Compound; Space group; Theory; Result
AlScCs2Te4; C2; PBEsol; unit-cell volume (16 atoms) 654.7 Å³
Ti4V4Mo3; C2/m; r2SCAN; unit-cell volume (22 atoms) 336.6 Å³
K4MnCl6; R-3c; r2SCAN+U+rVV10; "unit-cell volume (hexagonal axes) 1800 Å³; number of formula units Z 6; volume per atom 27.27 Å³"
CoPSe4; C2/m; rev-vdW-DF2; "unit-cell volume (12 atoms) 237.2 Å³; volume per atom 19.77 Å³"
W2TaHfSi2; Fmm2; MS-B86bl; unit-cell volume (24 atoms) 373.5 Å³
Sr6IrN; C2/m; r2SCAN+rVV10; "unit-cell volume 598.7 Å³; number of atoms in the cell 16"
MgSiPAs; I2_12_12_1; r2SCAN; unit-cell volume (Z = 4) 353.1 Å³
UCe3Tl3S8; R-3m; r2SCAN+rVV10; unit-cell volume (hexagonal axes, Z = 3) 1331 Å³
Cu3TiP2; Pmn2_1; r2SCAN+rVV10; "unit-cell volume 158.2 Å³; number of formula units Z 2"
UPbK2O6; Fm-3m; r2SCAN; "unit-cell volume 610.0 Å³; number of formula units Z 4"
HfSiC2; P6_3mc; r2SCAN; "unit-cell volume 104.6 Å³; number of formula units Z 2"
SnAu3Rb; R3m; TM; "unit-cell volume (hexagonal axes) 406.2 Å³; number of atoms in the cell 15"
wurtzite AlP; P6_3mc; MACE-MPA-0+D3(BJ) (machine-learned potential); "unit-cell volume 80.94 Å³; number of formula units Z 2"
Sn2GeSi2; R-3m; PET-OMAD-S (machine-learned potential); "unit-cell volume (hexagonal axes) 774.4 Å³; number of formula units Z 6; volume per atom 25.81 Å³"
WNb2ReSe8; P-6m2; r2SCAN+rVV10; unit-cell volume (12 atoms) 256.4 Å³
SnPd3; Fm-3m; SevenNet-l3i5 (machine-learned potential); unit-cell volume (16 atoms) 265.0 Å³